DFT results

| formula | symmetry | method | Fe 3d orbital occupancy per atom | occupied Fe 3d band centre relative to the VBM [eV] | Sc 3d orbital occupancy per atom | occupied Sc 3d band centre relative to the VBM [eV] | Pu 6d orbital occupancy per atom | occupied Pu 6d band centre relative to the VBM [eV] |
|---|---|---|---|---|---|---|---|---|
| FeSc₂PuO₈ | Cmmm | r2SCAN+U | 5.6 | -5.55 | 1.1 | -2.47 | 1.6 | -3.86 |